- MoNiRu in P2_1/m: DFT-r2SCAN σ_abs/V for a small spherical nanoparticle in water at λ = 400–700 nm 7.0 μm²/μm³, σ_abs/V for a small spherical nanoparticle in water at λ = 700–1350 nm 2.6 μm²/μm³
- Pd4Se (001) [P-42_1c]/Cu (111) [Fm-3m] junction, lattice match 4: r2SCAN+rVV10 work of separation W_sep 3.26 J/m^2, minimum atom–atom distance between film and substrate 2.39 angstrom, contact potential difference Φ(Pd4Se) − Φ(Cu) -0.131 eV
- Cu2MgSnTe4 in I-42m: r2SCAN+rVV10 rms displacement of Cu along c at 298 K 0.145 angstrom, root mean square atomic displacement (Cu, ⊥ c, 298 K) 0.140 angstrom, rms displacement of Mg along c at 298 K 0.134 angstrom, root mean square atomic displacement (Mg, ⊥ c, 298 K) 0.133 angstrom, rms displacement of Sn along c at 298 K 0.105 angstrom, root mean square atomic displacement (Sn, ⊥ c, 298 K) 0.117 angstrom
- wurtzite MnO: r2SCAN+U net spin moment 0.00 Bohr magnetons per atom